First-principles data

Calculations on Bi₁₄O₂₀(SO₄) (Cm, No. 8) with r2SCAN yield a unit cell volume (Z = 2) of 1311 Å³. With optB88-vdW, we obtain for HfTi₃O₈ (C2/m, No. 12) a cell volume of 266.7 Å³ and a number of formula units Z of 2. Calculations on LiMg₆Ga₂AlTe₉ (P2/c, No. 13) with r2SCAN+rVV10 yield a conventional cell volume of 2406 Å³ and a number of atoms in the cell of 76. Calculations on HfTiNi₂ (P2₁/m, No. 11) with r2SCAN yield a unit cell volume of 118.0 Å³, a number of formula units Z of 2 and a volume per atom of 14.75 Å³. Calculations on K₃CdB₅O₁₀ (P2₁/c, No. 14) with r2SCAN yield a unit cell volume of 1024 Å³ and a number of formula units Z of 4. Calculations on CoNi3Al2 (Cm) with PBEsol yield a unit cell volume of 135.6 Å³, a number of formula units Z of 2 and a volume per atom of 11.30 Å³. With r2SCAN, we obtain for NaHf₃N₄ (P6₃/mmc, No. 194) a unit-cell volume (16 atoms) of 197.3 Å³. Calculations on LaAu₂SbAs (P4/nmm, No. 129) with PBEsol yield a unit cell volume (Z = 2) of 229.1 Å³ and a volume per atom of 22.91 Å³.